First-principles data

crystal, space group, case, measured, method, remark, result
Ta2NbMo3, P4/mmm, -, -, r²SCAN, "metallic, and in good metals electrons carry most of the heat", "electronic thermal conductivity from the Wiedemann–Franz law at 300 K 150 W/m-K; B/G 2.98; speed of longitudinal sound waves 5.26 km s⁻¹; S-wave velocity V_S 2.53 km s⁻¹; average elastic wave velocity v_m 2.85 km s⁻¹; Θ_D 332 K; κ_ph,min 0.88 W/m-K"
α-molybdenum disilicide, I4/mmm, temperature: 300 K, thermal conductivity = 50 W/(m K) (tetragonal), r²SCAN, "metallic, and in good metals electrons carry most of the heat; the lattice part leaves out scattering by electrons, so may be too high", electronic thermal conductivity from the Wiedemann–Franz law at 300 K 50 W/m-K; κ_ph 40 W/m-K; lattice thermal conductivity without isotope scattering 54 W/m-K; κ_L at 100 nm grain size 25 W/m-K; thermal diffusivity α (lattice only) 15 mm²/s; C_V 2.62 MJ/(m³ K); heat-capacity-weighted anharmonic linewidth (% of frequency) 0.25
TiTaAlC, P6_3mc, -, -, r²SCAN, "metallic, and in good metals electrons carry most of the heat", "electronic thermal conductivity from the Wiedemann–Franz law at 300 K 47 W/m-K; B/G 1.33; speed of longitudinal sound waves 6.70 km s⁻¹; S-wave velocity V_S 4.11 km s⁻¹; average elastic wave velocity v_m 4.53 km s⁻¹; Θ_D 560 K; κ_ph,min 1.4 W/m-K"
Mg3PtGa3Ge2, P-62m, -, -, r²SCAN, "metallic, and in good metals electrons carry most of the heat", "electronic thermal conductivity from the Wiedemann–Franz law at 300 K 50 W/m-K; B/G 2.10; speed of longitudinal sound waves 4.58 km s⁻¹; S-wave velocity V_S 2.47 km s⁻¹; average elastic wave velocity v_m 2.76 km s⁻¹; Θ_D 316 K; κ_ph,min 0.78 W/m-K"
HfZrRu2, Fm-3m, -, -, r²SCAN, "metallic, and in good metals electrons carry most of the heat", "electronic thermal conductivity from the Wiedemann–Franz law at 300 K 110 W/m-K; B/G 2.03; speed of longitudinal sound waves 5.39 km s⁻¹; S-wave velocity V_S 2.94 km s⁻¹; average elastic wave velocity v_m 3.28 km s⁻¹; Θ_D 379 K; κ_ph,min 0.95 W/m-K"
Hf6N, P-31m, -, -, r²SCAN, "metallic, and in good metals electrons carry most of the heat", "electronic thermal conductivity from the Wiedemann–Franz law at 300 K 8.7 W/m-K; B/G 1.69; speed of longitudinal sound waves 4.26 km s⁻¹; S-wave velocity V_S 2.45 km s⁻¹; average elastic wave velocity v_m 2.72 km s⁻¹; Θ_D 300 K; κ_ph,min 0.70 W/m-K"
MgPd3Cu2, P-3m1, -, -, r²SCAN, "metallic, and in good metals electrons carry most of the heat", "electronic thermal conductivity from the Wiedemann–Franz law at 300 K 210 W/m-K; B/G 2.76; speed of longitudinal sound waves 4.83 km s⁻¹; S-wave velocity V_S 2.39 km s⁻¹; average elastic wave velocity v_m 2.68 km s⁻¹; Θ_D 332 K; κ_ph,min 0.93 W/m-K"
PtAl4Si, R-3m, -, -, r²SCAN, "metallic, and in good metals electrons carry most of the heat", "electronic thermal conductivity from the Wiedemann–Franz law at 300 K 49 W/m-K; B/G 2.56; speed of longitudinal sound waves 5.58 km s⁻¹; S-wave velocity V_S 2.83 km s⁻¹; average elastic wave velocity v_m 3.17 km s⁻¹; Θ_D 363 K; κ_ph,min 0.93 W/m-K"
Ta4AuC2P, P-6m2, -, -, r²SCAN, "metallic, and in good metals electrons carry most of the heat", "electronic thermal conductivity from the Wiedemann–Franz law at 300 K 23 W/m-K; B/G 1.95; speed of longitudinal sound waves 5.32 km s⁻¹; S-wave velocity V_S 2.93 km s⁻¹; average elastic wave velocity v_m 3.27 km s⁻¹; Θ_D 402 K; κ_ph,min 1.1 W/m-K"
VMoSi4, C2/m, -, -, r²SCAN, "metallic, and in good metals electrons carry most of the heat", "electronic thermal conductivity from the Wiedemann–Franz law at 300 K 41 W/m-K; B/G 1.23; speed of longitudinal sound waves 8.74 km s⁻¹; S-wave velocity V_S 5.46 km s⁻¹; average elastic wave velocity v_m 6.02 km s⁻¹; Θ_D 762 K; κ_ph,min 2.0 W/m-K"
Zr2Ga, I4/mcm, -, -, r²SCAN, "metallic, and in good metals electrons carry most of the heat", "electronic thermal conductivity from the Wiedemann–Franz law at 300 K 19 W/m-K; B/G 1.93; speed of longitudinal sound waves 5.26 km s⁻¹; S-wave velocity V_S 2.91 km s⁻¹; average elastic wave velocity v_m 3.25 km s⁻¹; Θ_D 354 K; κ_ph,min 0.83 W/m-K"
TiNb2Si6, C222, -, -, r²SCAN, "metallic, and in good metals electrons carry most of the heat", "electronic thermal conductivity from the Wiedemann–Franz law at 300 K 45 W/m-K; B/G 1.19; speed of longitudinal sound waves 8.42 km s⁻¹; S-wave velocity V_S 5.30 km s⁻¹; average elastic wave velocity v_m 5.83 km s⁻¹; Θ_D 714 K; κ_ph,min 1.8 W/m-K"
NbIrP, P-62m, -, -, r²SCAN, "metallic, and in good metals electrons carry most of the heat", "electronic thermal conductivity from the Wiedemann–Franz law at 300 K 3.6 W/m-K; B/G 2.47; speed of longitudinal sound waves 5.69 km s⁻¹; S-wave velocity V_S 2.92 km s⁻¹; average elastic wave velocity v_m 3.27 km s⁻¹; Θ_D 399 K; κ_ph,min 1.1 W/m-K"
Ba3Pd2Zn2, Immm, -, -, r²SCAN, "metallic, and in good metals electrons carry most of the heat", "electronic thermal conductivity from the Wiedemann–Franz law at 300 K 13 W/m-K; B/G 2.29; speed of longitudinal sound waves 2.74 km s⁻¹; S-wave velocity V_S 1.44 km s⁻¹; average elastic wave velocity v_m 1.61 km s⁻¹; Θ_D 154 K; κ_ph,min 0.32 W/m-K"
Y4TeS3, P6_3/mmc, -, -, r²SCAN, "metallic, and in good metals electrons carry most of the heat", "electronic thermal conductivity from the Wiedemann–Franz law at 300 K 12 W/m-K; B/G 1.91; speed of longitudinal sound waves 5.36 km s⁻¹; S-wave velocity V_S 2.98 km s⁻¹; average elastic wave velocity v_m 3.31 km s⁻¹; Θ_D 347 K; κ_ph,min 0.78 W/m-K"
NaAuGe, Imm2, -, -, r²SCAN, "metallic, and in good metals electrons carry most of the heat", "electronic thermal conductivity from the Wiedemann–Franz law at 300 K 39 W/m-K; B/G 2.50; speed of longitudinal sound waves 3.41 km s⁻¹; S-wave velocity V_S 1.74 km s⁻¹; average elastic wave velocity v_m 1.95 km s⁻¹; Θ_D 214 K; κ_ph,min 0.52 W/m-K"